Simulation summary

Compound  Symmetry  Functional  Electronic heat capacity coefficient γ [mJ/(mol K²)]
Al5Cu2Ni2Ru  Amm2  PBEsol+DMFT  7.26